DFT results

[r²SCAN] monoclinic Nb₄CS₅ [C2/m, monoclinic]: occupation n_4d per Nb atom = 4.0, occupation n_2p per C atom = 3.2, occupied C 2p band centre relative to E_F = -5.25 eV, occupation n_3p per S atom = 4.5, occupied S 3p band centre relative to E_F = -4.08 eV
[TASK] NaOCN [R3m]: calculated band gap = 7.43 eV